Calculated properties

At the DFT-PBE level, tetragonal CsPb<sub>2</sub>Br<sub>5</sub> (space group No. 140) shows a unit cell volume of 1190 Å³ and a number of atoms in the cell of 32.
At the DFT-PBE level, SrSi2 (space group P4332) shows a unit cell volume (12 atoms) of 282.1 Å³.
At the DFT-PBEsol level, Mg<sub>2</sub>Zn<sub>3</sub>S<sub>3</sub>Se<sub>2</sub> (space group No. 160) shows a unit cell volume (hexagonal axes) of 654.1 Å³ and a number of atoms in the cell of 30.
At the DFT (LDA) level, Sc4InN5 (space group Immm) shows a unit cell volume (20 atoms) of 223.8 Å³ and a volume per atom of 11.19 Å³.
According to r2SCAN+D3(BJ), TiTe<sub>2</sub> (space group No. 186) has a unit cell volume of 165.1 Å³ and a number of formula units Z of 2.
At the hybrid DFT (HSE06) level, ZrTaSi (space group No. 74) shows a unit cell volume (12 atoms) of 213.4 Å³.
According to DFT (r2SCAN), Mn<sub>3</sub>Fe<sub>2</sub>WO<sub>9</sub> (space group No. 185) has a unit cell volume of 323.4 Å³, a number of formula units Z of 2 and a volume per atom of 10.78 Å³.
At the GFN1-xTB (tight binding) level, Bi<sub>3</sub>SbTe<sub>6</sub> (space group No. 160) shows a unit cell volume (hexagonal axes, Z = 3) of 907.7 Å³.
According to WC, HfLu (space group P-6m2) has a unit cell volume of 48.03 Å³, a number of formula units Z of 1 and a volume per atom of 24.01 Å³.
At the hybrid DFT (HSE06) level, InB<sub>3</sub>AsPSb<sub>2</sub> (space group No. 1) shows a unit cell volume of 145.7 Å³ and a number of atoms in the cell of 8.
According to DFT-PBE, KYTe<sub>2</sub> (space group No. 166) has a unit cell volume (hexagonal axes, Z = 3) of 433.1 Å³ and a volume per atom of 36.09 Å³.
According to DFT-PBEsol, Rb2MgZnF6 (space group P4/mmm) has a unit cell volume of 136.1 Å³, a number of formula units Z of 1 and a volume per atom of 13.61 Å³.
At the optB88-vdW level, Pd3Nb2S8 (space group Pbam) shows a unit cell volume (Z = 2) of 530.5 Å³.
According to DFT (r2SCAN), Co<sub>2</sub>WGe<sub>3</sub> (space group No. 115) has a unit cell volume of 87.77 Å³ and a number of formula units Z of 1.
At the DFT (r2SCAN) level, CaLa2Mg3 (space group P4/mmm) shows a unit cell volume of 189.5 Å³ and a number of atoms in the cell of 6.
At the DFT-PBEsol level, BaPbZr<sub>2</sub>O<sub>6</sub> (space group No. 38) shows a unit cell volume of 291.0 Å³, a number of formula units Z of 2 and a volume per atom of 14.55 Å³.
At the DFT-PBEsol level, SiTeS (space group I212121) shows a unit cell volume of 327.7 Å³ and a number of formula units Z of 4.
According to DFT-PBEsol, B2 PdZn has a unit cell volume of 27.36 Å³, a number of formula units Z of 1 and a volume per atom of 13.68 Å³.
At the vdW-DF3-opt2 level, BaCu<sub>2</sub>SiSe<sub>2</sub>Te<sub>2</sub> (space group No. 5) shows a unit cell volume (16 atoms) of 428.5 Å³ and a volume per atom of 26.78 Å³.
According to DFT (r2SCAN), YbMg<sub>2</sub>Sb<sub>2</sub> (space group No. 164) has a unit cell volume (Z = 1) of 140.1 Å³ and a volume per atom of 28.02 Å³.
According to DFT-PBEsol, Mg<sub>4</sub>SeTe<sub>3</sub> (space group No. 156) has a unit cell volume of 251.8 Å³ and a number of formula units Z of 1.
According to hybrid DFT (HSE06), AlGaN<sub>2</sub> (space group No. 164) has a unit cell volume of 105.3 Å³ and a number of formula units Z of 3.
At the DFT (r2SCAN) level, Ba<sub>2</sub>SrZr<sub>2</sub>PbO<sub>9</sub> (space group No. 164) shows a unit cell volume of 224.3 Å³ and a number of atoms in the cell of 15.
At the hybrid DFT (HSE06) level, Cr<sub>8</sub>PaSn<sub>7</sub>GeAs<sub>7</sub>O<sub>48</sub> (space group No. 35) shows a unit cell volume (144 atoms) of 1498 Å³.
At the r2SCAN+rVV10 level, Cu<sub>2</sub>O<sub>2</sub>(SeO<sub>4</sub>) (space group No. 132) shows a unit cell volume of 213.8 Å³, a number of atoms in the cell of 18 and a volume per atom of 11.88 Å³.
According to HSEsol, Ir<sub>2</sub>MgGa (space group No. 225) has a unit cell volume (Z = 4) of 219.0 Å³.
According to DFT-PBE, CoPtGeSi (space group No. 31) has a unit cell volume of 115.3 Å³, a number of atoms in the cell of 8 and a volume per atom of 14.42 Å³.
At the r2SCAN+rVV10 level, Hf<sub>3</sub>Ni<sub>4</sub>Sb<sub>4</sub> (space group No. 38) shows a unit cell volume (22 atoms) of 429.9 Å³ and a volume per atom of 19.54 Å³.
According to DFT-PBE, NbNi8 (space group I4/mmm) has a unit cell volume (Z = 2) of 207.5 Å³.
At the DFT (r2SCAN) level, TaSbO<sub>4</sub> (space group No. 52) shows a unit cell volume of 328.6 Å³ and a number of atoms in the cell of 24.
At the r2SCAN+rVV10 level, BaCuScTe<sub>2</sub>S (space group No. 63) shows a unit cell volume of 623.0 Å³ and a number of atoms in the cell of 24.
At the r2SCAN+rVV10 level, PbYb2Se4 (space group Pnma) shows a unit cell volume of 749.3 Å³ and a number of formula units Z of 4.